{"formula": "thorium sesquisulfide", "sg": "Pnma, No. 62", "xc": "DFT (PBE)", "net spin moment [μ_B/atom]": 0.0}
{"formula": "Cs1 F1 Se2 Zr1", "sg": "P21/m, No. 11", "xc": "r²SCAN+rVV10", "b-axis electron effective mass [m0]": 0.33, "conduction-band effective mass at 4° from the c axis [m0]": 16}